We ran r²SCAN on ScHfRu2 (P4/mmm, No. 123) and found that its permittivity at 633 nm (ε1) is 7.2 and its permittivity at 633 nm (ε2) is 19.
We ran r²SCAN on Sr2Ni3AuSb4 (P-4m2, No. 115) and found that its permittivity at 633 nm (ε1) is -0.75 and its permittivity at 633 nm (ε2) is 8.5.